Computed values

According to GGA-PBE, μ-W6Co7 has a net magnetization of 0.1 μB/atom.
According to r2SCAN meta-GGA, monoclinic NaCaBO3 (space group C2/c, No. 15) has a net magnetization of 0.0 μB/atom.
At the r2SCAN meta-GGA level, orthorhombic Rb2P3 (space group Fddd, No. 70) shows a net magnetization of 0.0 μB/atom.
At the r2SCAN meta-GGA level, monoclinic PtSi2P2 (space group P2_1, No. 4) shows a net magnetization of 0.0 μB/atom.